Computed values

| Formula | Space group | Method | Mean hole mass [mₑ] |
|---|---|---|---|
| monoclinic K2TiHF7 | P21/m | r²SCAN+U+rVV10, without spin-orbit coupling, averaged at 300 K, over all directions | 18.49 |